Simulation summary

PET-OMat-S (machine-learned potential) run on NiTlS [C2/m] finished: unit-cell volume (Z = 4) = 264.1 Å³
rev-vdW-DF2 run on tetradymite (Bi2Te2S) [R-3m] finished: cell volume V (hexagonal axes, 15 atoms) = 477.4 Å³
r2SCAN+SOC run on CsRbCa2As2 [P4mm] finished: unit-cell volume = 216.9 Å³, number of formula units Z = 1, volume per atom = 36.15 Å³
GGA-PBE run on rock-salt CdS [Fm-3m] finished: unit cell volume (Z = 4) = 166.4 Å³
r2SCAN meta-GGA run on CdBeTiSe₄ [I4̄] finished: unit-cell volume = 357.2 Å³, number of atoms in the cell = 14
DFT-LDA run on Bi₃AlTe₆ [R3m] finished: unit cell volume (hexagonal axes) = 937.2 Å³, number of formula units Z = 3
GGA-PBE run on MgZnS₂ [Pna2₁] finished: unit cell volume = 346.1 Å³, number of atoms in the cell = 16
GGA-PBE run on Tl [Im-3m] finished: volume of the unit cell (2 atoms) = 62.76 Å³
MACE-MPA-0 (machine-learned potential) run on MnGaNO [Pca2₁] (remark: not the ground state) finished: volume of the unit cell (Z = 4) = 207.6 Å³
r2SCAN meta-GGA run on ZnSnO₃ [C2/m] finished: cell volume V (20 atoms) = 243.9 Å³
GGA-PBEsol run on K2Na2CuPdS4 [Cm] finished: cell volume = 435.0 Å³, number of formula units Z = 2
HSE06 hybrid DFT run on Y₂RuAl [P4/mmm] finished: cell volume V = 86.25 Å³, number of formula units Z = 1
r2SCAN meta-GGA run on RuOF [P4₂/m] finished: cell volume V (Z = 4) = 138.4 Å³
r2SCAN meta-GGA run on InPb₂Bi [I4/mmm] finished: unit-cell volume (Z = 2) = 245.0 Å³
r2SCAN meta-GGA run on RbK₂F₃ [Immm] finished: volume of the conventional unit cell = 251.0 Å³, number of atoms in the cell = 12, volume per atom = 20.92 Å³
r2SCAN meta-GGA run on Rb₂KYF₆ [R3̄] finished: unit cell volume (hexagonal axes) = 595.2 Å³, number of atoms in the cell = 30